Calculated properties

- HgP2 (space group #96): SevenNet-l3i5 (machine-learned potential) volume of the unit cell (Z = 8) 575.1 Å³, volume per atom 23.96 Å³
- PtSi2O6 (space group #5): DFT (r2SCAN) unit cell volume 1460 Å³, number of atoms in the cell 108
- ZrTiPdPtSi2 (space group #24): DFT-LDA unit cell volume 410.9 Å³, number of formula units Z 4
- Cs4TaAsS3 (space group #1): HSE06+D3 volume of the conventional unit cell (18 atoms) 626.4 Å³, volume per atom 34.80 Å³
- InGaSb2 (space group #156): DFT-LDA volume of the unit cell (4 atoms) 124.2 Å³, volume per atom 31.05 Å³
- Ag2SnS2Te (space group #36): SevenNet-0+D3(BJ) (machine-learned potential) unit cell volume 645.3 Å³, number of atoms in the cell 24, volume per atom 26.89 Å³
- Pb2SnHfO6 (space group #99): DFT (PBEsol) unit cell volume (10 atoms) 139.1 Å³
- Sr2Ni2In5Sn (space group #5): HSEsol unit cell volume (20 atoms) 470.8 Å³
- CsNaSnSeS (space group #62): r2SCAN+rVV10 unit cell volume (20 atoms) 649.2 Å³
- CaCuSn (space group #44): DFT (r2SCAN) unit cell volume 796.7 Å³, number of atoms in the cell 36
- Ni2IrPdAl4 (space group R-3m): DFT (r2SCAN) cell volume (hexagonal axes, Z = 3) 309.8 Å³
- Pb3ZrSn2O9 (space group #164): DFT (PBE) unit cell volume (15 atoms) 214.2 Å³, volume per atom 14.28 Å³
- CaBeAsH (space group #166): DFT (r2SCAN) unit cell volume (hexagonal axes, 24 atoms) 376.8 Å³, volume per atom 15.70 Å³
- GaHfTa2N2 (space group P63/mmc): DFT (r2SCAN) unit cell volume (Z = 2) 157.2 Å³
- Rb2K2CdBi2 (space group R-3m): MACE-MPA-0 (machine-learned potential) cell volume (hexagonal axes) 1054 Å³, number of formula units Z 3
- Cs3H2PO3(HPO3) (space group #8): DFT (r2SCAN) unit cell volume (28 atoms) 529.5 Å³